First-principles data

With r²SCAN, we obtain for RbEu4F10 (space group I4/mmm, #139) a unit-cell volume of 504.6 Å³ and a number of atoms in the cell of 30.

Calculations on Sn3TaC (space group Pm-3m, #221) with HISS yield a conventional cell volume (5 atoms) of 96.37 Å³.

With r²SCAN, we obtain for BeMnSe2 (space group I-42d, #122) a unit cell volume (16 atoms) of 331.4 Å³.

With HSE, we obtain for KLiO (space group P4/nmm, #129) a volume of the unit cell (6 atoms) of 106.9 Å³.

Calculations on Mo3Co3Ge2P (space group P-62m, #189) with GGA-PBE yield a conventional cell volume of 118.0 Å³ and a number of formula units Z of 1.

With r²SCAN, we obtain for PtPdTe2S2 (space group P2/m) a cell volume (6 atoms) of 135.3 Å³.

Calculations on SrRuO3 (space group Pnma) with r²SCAN yield a volume of the conventional unit cell of 242.6 Å³ and a number of formula units Z of 4.

Calculations on Rh2O3(II)-type In2O3 with SevenNet-0 (machine-learned potential) yield a volume of the conventional unit cell of 257.2 Å³ and a number of atoms in the cell of 20.

Calculations on Ni2SiGe (space group Fm-3m, #225) with MACE-MPA-0 (machine-learned potential) yield a cell volume V of 195.3 Å³ and a number of atoms in the cell of 16.

Calculations on Sc5Co2In4 (space group Pbam) with r2SCAN+rVV10 yield a unit cell volume (22 atoms) of 425.2 Å³.

Calculations on Ba2Ag2Se3 (space group C2/m, #12) with r²SCAN yield a unit cell volume of 802.4 Å³ and a number of formula units Z of 4.

With GGA-PBEsol, we obtain for SrPS4 (space group P-1) a conventional cell volume of 292.0 Å³ and a number of atoms in the cell of 12.

Calculations on Be2Si2PBi3 (space group C2) with r²SCAN yield a conventional cell volume (16 atoms) of 386.4 Å³.

Calculations on marcasite-type RuP2 (space group Pnnm, #58) with PBE0 yield a unit cell volume of 85.56 Å³ and a number of atoms in the cell of 6.

Calculations on Li3MgCd2Te3Br3 (space group Pmn21) with r²SCAN yield a volume of the unit cell of 733.2 Å³ and a number of formula units Z of 2.

With r²SCAN, we obtain for Mo3NiB3 (space group Cmcm, #63) a cell volume V of 286.7 Å³ and a number of formula units Z of 4.

With r2SCAN+rVV10, we obtain for Pd4Hg4CdTe (space group P-4m2) a cell volume V (Z = 1) of 200.4 Å³.

Calculations on MoReS3Se (space group Pm) with rVV10 yield a cell volume V of 113.9 Å³ and a number of formula units Z of 1.

With r²SCAN, we obtain for Mo2CdC (space group P63/mmc) a volume of the conventional unit cell (8 atoms) of 116.1 Å³.

Calculations on MnTi(SO4)3 (space group R3c, #161) with r2SCAN+U yield a conventional cell volume (hexagonal axes, Z = 6) of 1412 Å³.

With HSE, we obtain for CaBi2Ta2O9 (space group I4/mmm, #139) a cell volume V of 371.3 Å³ and a number of atoms in the cell of 28.

With GGA-PBEsol, we obtain for SrAuZn (space group Pnma) a volume of the conventional unit cell (Z = 4) of 274.3 Å³.

Calculations on LiIrGe4 (space group I4/mcm, #140) with r²SCAN yield a conventional cell volume of 378.7 Å³ and a number of atoms in the cell of 24.

Calculations on Na3VTe4 (space group R3m) with r²SCAN yield a unit cell volume (hexagonal axes, Z = 3) of 743.4 Å³.